OsNi2Re2W [P21/m, No. 11] | r2SCAN | cell volume: 160.1 Å³ | number of formula units Z: 2
CuAl2-type dichromium boride | HSE06 | cell volume: 108.6 Å³ | number of formula units Z: 4